First-principles data

Crystal & Space group & System & Theory & Remark & Result \\
\hline
Ti2(PO4)2(SeO4) & Cc & - & HSE & - & calculated energy band gap 4.35 eV \\
Ba2TiPoO6 & Fm-3m & - & r²SCAN & - & hull distance 18 meV per atom; E_coh per atom 5.46 eV atom⁻¹; D_calc 7.05 g/cc; energy of formation including the spin-orbit interaction -2.590 eV atom⁻¹ \\
Sc2SeS & P6_3/mmc & - & HSE & - & calculated energy band gap 0.00 eV \\
OsCu2Zn3 & Cmmm & (311) surface & r²SCAN & - & surface formation energy 1.53 J/m^2 \\
hexagonal lanthanum oxide & P-3m1 & Al–N complex (Al(La)–N(O)) & HSE & the host may rearrange around Al_La–N_O(+7); Al_La–N_O(+7) may not be converged; the host may rearrange around N_O(+7); N_O(+7) may not be converged & binding energy of the complex (Al(La)^{0} + N(O)^{+7} -> (Al(La)–N(O))^{+7}, energy cost of separating the pair) 1.68 eV \\
YAg2F6 & C2/m & - & r²SCAN+SOC & - & mL(Ag) with the spin axis along [0.52 0 1] 0.043 Bohr magnetons; mL(Ag) with the spin axis along [−0.90 0 1] 0.062 Bohr magnetons \\
Sb3AsTe3 & R-3m & - & r²SCAN+rVV10 & - & V/N 30.6 Å³ per atom \\
Ag2ZnGeTeS3 & Cm & temperature: 300, mass of: Ag, mass: 63.5 & Boltzmann equation in r²SCAN, with Ag's mass set to 63.5 & - & average lattice thermal conductivity at 300 K (BTE, r2SCAN) with the atomic mass of one element changed 1.18 W/mK; lattice thermal conductivity along the most conductive direction at 300 K (BTE, r2SCAN, atomic mass of one element changed) 1.41 W/mK; lattice thermal conductivity along the least conductive direction at 300 K (BTE, r2SCAN, one element's atomic mass modified) 0.90 W/mK; ratio of maximum to minimum directional lattice thermal conductivity at 300 K from the Boltzmann transport equation with r2SCAN and an altered atomic mass for one element 1.56; r2SCAN BTE isotope-pure κph at T = 300 K, averaged over directions, with one element assigned a different mass 1.18 W/mK; mean fractional linewidth ⟨Γ/ω⟩ at T = 300 K from the phonon BTE (r2SCAN, one element assigned a different mass) 5.32 % \\